| formula | symmetry | observed | theory | result |
|---|---|---|---|---|
| Mn<sub>4</sub>GeS<sub>8</sub> | F222, No. 22 | - | DFT-r2SCAN | theoretical band-gap deformation potential dE_g/d ln V 2.82 eV; theoretical logarithmic volume derivative of the minimum direct bandgap 1.85 eV; d(log moment)/d(log volume) 0.11 |
| trivanadium pentoxide (V<sub>3</sub>O<sub>5</sub>) | P-1, No. 2 | V3O5 (phase not stated): bulk modulus 269 GPa (single crystal, isothermal, linear P-V fit to 5.5 GPa, static compression) | r2SCAN+U | theoretical band-gap deformation potential dE_g/d ln V 2.45 eV; theoretical logarithmic volume derivative of the minimum direct bandgap 2.70 eV; d(log moment)/d(log volume) 0.22; bulk modulus 211 GPa |